{"formula": "ordered Ta1.8Nb0.2O5", "sg": "#82", "xc": "r2SCAN", "density of states effective mass for electrons [m_e]": 3.3, "effective conduction band density of states (300 K) [cm^-3]": 1.5e+20, "energy offset of the second conduction band from the first [eV]": 0.00, "m_h* [m_e]": 14, "hole DOS effective mass [m_e]": 9.8, "effective valence band density of states (300 K) [cm^-3]": 7.7e+20}
{"formula": "Ca3As2O8", "sg": "#12", "xc": "r2SCAN", "remark": "has imaginary modes", "wavenumber of the most imaginary phonon mode [1/cm]": -52, "phonon cutoff frequency [1/cm]": 886, "zone-center wavenumber ν_LO of the highest longitudinal mode [1/cm]": 886}